hexagonal GaFeNd3S7 (space group P63) by DFT-r2SCAN => me* along c 2.0 m_0
tetragonal NbSnScO6 (space group P42nm) by DFT-r2SCAN => electron mass m* in the basal (ab) plane 2.0 m_0, me* along c 0.64 m_0
BaLa2NiO5 (space group Immm) by r²SCAN+U => me* along c 0.60 m_0, electron effective mass along the b axis 0.95 m_0, effective mass of electrons along the crystallographic a axis 2.0 m_0
K4IBr2Cl (space group Imma) by r²SCAN+rVV10 => electron effective mass along the b axis 0.39 m_0, me* along c 0.39 m_0, effective mass of electrons along the crystallographic a axis 0.40 m_0